Formula, Symmetry, Method, Result
Ti₂TaNb₈ intermetallic, "C2/m, No. 12", DFT-r2SCAN, energy above the convex hull 29 meV per atom; E_coh 6.23 eV/atom; DOS at E_F 1.43 per eV per atom; band value of the electronic specific heat coefficient 37.1 mJ/(mol K²); ρ 8.63 g/cm3; DFT+SOC formation energy 0.027 eV/atom
KNaAsSe₃, "Cmcm, No. 63", r2SCAN+rVV10, energy above the convex hull 35 meV per atom; E_coh 3.00 eV/atom; DOS at E_F 0.07 per eV per atom; band value of the electronic specific heat coefficient 1.02 mJ/(mol K²); ρ 3.65 g/cm3
Y₅MgCo₂ intermetallic, "Immm, No. 71", DFT-r2SCAN, energy above the convex hull 147 meV per atom; E_coh 3.92 eV/atom; DOS at E_F 0.79 per eV per atom; band value of the electronic specific heat coefficient 14.80 mJ/(mol K²); ρ 4.63 g/cm3
Sc₁₁Cu₄Zn₉ intermetallic, "Cmmm, No. 65", DFT-r2SCAN, energy above the convex hull 19 meV per atom; E_coh 3.39 eV/atom; DOS at E_F 0.61 per eV per atom; band value of the electronic specific heat coefficient 34.8 mJ/(mol K²); ρ 5.22 g/cm3
Y₃Ni₇Rh₂ intermetallic, "R-3m, No. 166", DFT-r2SCAN, energy above the convex hull 71 meV per atom; E_coh 5.04 eV/atom; DOS at E_F 0.90 per eV per atom; band value of the electronic specific heat coefficient 25.4 mJ/(mol K²); ρ 8.25 g/cm3
indium gallium telluride (InGa₂Te₄), "I-42m, No. 121", r2SCAN+rVV10, energy above the convex hull 105 meV per atom; E_coh 2.98 eV/atom; DOS at E_F 0.34 per eV per atom; band value of the electronic specific heat coefficient 5.67 mJ/(mol K²); ρ 5.54 g/cm3; DFT+SOC formation energy -0.296 eV/atom
BaRh₂AsP, "I4mm, No. 107", PBEsol+DMFT, γ 8.910 mJ/(mol K²)
TiMo₃S₂Se₄Te₂, "P3m1, No. 156", PBEsol+DMFT, γ 11.80 mJ/(mol K²)
TiTaCo₂ intermetallic, "Fm-3m, No. 225", DFT-r2SCAN, energy above the convex hull 19 meV per atom; E_coh 5.81 eV/atom; DOS at E_F 0.87 per eV per atom; band value of the electronic specific heat coefficient 8.20 mJ/(mol K²); ρ 10.36 g/cm3; DFT+SOC formation energy -0.292 eV/atom
Sc6Rh5Sn, Immm, DFT-r2SCAN, energy above the convex hull 81 meV per atom; E_coh 5.49 eV/atom; DOS at E_F 0.40 per eV per atom; band value of the electronic specific heat coefficient 11.4 mJ/(mol K²); ρ 7.13 g/cm3; DFT+SOC formation energy -0.931 eV/atom
ruthenium iridium oxide (Ru₇IrO₁₆), "Immm, No. 71", DFT-r2SCAN, V(300 K) 10.58 Å³ per atom; crystal density (300 K) 7.56 g/cm3; static bulk modulus 261 GPa; bulk modulus B at 0 K 254 GPa; bulk modulus B at 300 K 253 GPa; heat capacity C_p at 300 K 439 J/(mol K)
niobium silicide (NbSi), "Cmcm, No. 63", PBEsol+DMFT, γ 2.968 mJ/(mol K²)
PdAuZn6, P4/mmm, DFT-r2SCAN, energy above the convex hull 31 meV per atom; E_coh 2.29 eV/atom; DOS at E_F 0.22 per eV per atom; band value of the electronic specific heat coefficient 4.16 mJ/(mol K²); ρ 10.08 g/cm3; DFT+SOC formation energy -0.252 eV/atom
NbVCP, "P-6m2, No. 187", DFT-r2SCAN, energy above the convex hull 51 meV per atom; E_coh 6.33 eV/atom; DOS at E_F 0.37 per eV per atom; band value of the electronic specific heat coefficient 3.48 mJ/(mol K²); ρ 6.28 g/cm3
CaLa₂Ir intermetallic, "R3m, No. 160", DFT-r2SCAN, energy above the convex hull 26 meV per atom; E_coh 4.75 eV/atom; DOS at E_F 0.91 per eV per atom; band value of the electronic specific heat coefficient 8.60 mJ/(mol K²); ρ 5.59 g/cm3; DFT+SOC formation energy -0.465 eV/atom
PdCuAl3, Cmc21, DFT-r2SCAN, energy above the convex hull 106 meV per atom; E_coh 4.17 eV/atom; DOS at E_F 0.15 per eV per atom; band value of the electronic specific heat coefficient 1.80 mJ/(mol K²); ρ 5.86 g/cm3
SrSi23, Pm-3n, DFT-r2SCAN, energy above the convex hull 108 meV per atom; E_coh 4.49 eV/atom; DOS at E_F 0.25 per eV per atom; band value of the electronic specific heat coefficient 14.2 mJ/(mol K²); ρ 2.29 g/cm3
NbNi intermetallic, "Pmma, No. 51", PBEsol+DMFT, γ 6.926 mJ/(mol K²)
Sr₄SiP₄, "P4₂/nmc, No. 137", r2SCAN+rVV10, vibrational entropy S_vib at T = 50 K 28.8 J/(mol K); vibrational entropy S_vib at T = 100 K 96.3 J/(mol K); vibrational entropy S_vib at T = 200 K 209.7 J/(mol K); vibrational entropy S_vib at T = 298 K 288.9 J/(mol K); vibrational entropy S_vib at T = 600 K 439.2 J/(mol K); vibrational entropy S_vib at T = 1000 K 552.6 J/(mol K)
Zr4Ni2H9, P-1, DFT-r2SCAN, energy above the convex hull 48 meV per atom; E_coh 4.04 eV/atom; DOS at E_F 0.30 per eV per atom; band value of the electronic specific heat coefficient 10.5 mJ/(mol K²); ρ 6.24 g/cm3
Ta₄Nb₅Rh₂ intermetallic, "C2/m, No. 12", DFT-r2SCAN, energy above the convex hull 32 meV per atom; E_coh 7.04 eV/atom; DOS at E_F 0.59 per eV per atom; band value of the electronic specific heat coefficient 15.3 mJ/(mol K²); ρ 12.25 g/cm3; DFT+SOC formation energy -0.233 eV/atom
ZrMnGa intermetallic, "Amm2, No. 38", DFT-r2SCAN, energy above the convex hull 47 meV per atom; E_coh 4.36 eV/atom; DOS at E_F 0.65 per eV per atom; band value of the electronic specific heat coefficient 4.62 mJ/(mol K²); ρ 7.05 g/cm3
YAuGa₄ intermetallic, "Cmcm, No. 63", DFT-r2SCAN, energy above the convex hull 78 meV per atom; E_coh 3.58 eV/atom; DOS at E_F 0.31 per eV per atom; band value of the electronic specific heat coefficient 4.44 mJ/(mol K²); ρ 8.28 g/cm3; DFT+SOC formation energy -0.448 eV/atom
Ni₂In₃ with silver occupying 2 out of 8 nickel sites, -, DFT-r2SCAN, volumetric change from elements to compound -9.48 %; formation energy relative to the pure elements -0.160 eV/atom; reaction energy for formation from competing phases 0.023 eV/atom